Computed values

Formula, Symmetry, Method, Result
AsCaGeRu2, "I4mm, no. 107", PET-OMat-S (machine-learned potential), unit cell volume 184.4 Å³; number of formula units Z 2; volume per atom 18.44 Å³
Br8CsRb3, "Cm, no. 8", PET-OMat-S+D3(BJ) (machine-learned potential), volume of the unit cell 1014 Å³; number of formula units Z 2